Sc2AsPS8 (P1) by rVV10 → directionally averaged hole effective mass (harmonic mean) 1.361 mₑ, polycrystalline shear modulus in the Voigt-Reuss-Hill approximation 14.34 GPa, Young's modulus (Voigt–Reuss–Hill average) 36.16 GPa, ω_max(Γ) of the simulation cell 552.8 cm^-1, ScPS4–ScAsS4 mixing energy (P-1 endmembers as reference) 2.655 meV per atom, Poisson's ratio (Voigt–Reuss–Hill average) 0.261
GePbSi3C4Sn (P1) by r²SCAN → directionally averaged hole effective mass (harmonic mean) 0.317 mₑ, ω_max(Γ) of the simulation cell 777.3 cm^-1, GeSi4C4Sn–GePb4C4Sn mixing energy (I-4 endmembers as reference) 25.34 meV per atom
In3GaSe4 (P3m1), -2.4% uniaxial strain along [11-20] by LDA → directionally averaged hole effective mass (harmonic mean) 0.133 mₑ
GeCl3F3Si (C2/m) by HSE06+D3 (remark: doubtful) → directionally averaged hole effective mass (harmonic mean) 2.190 mₑ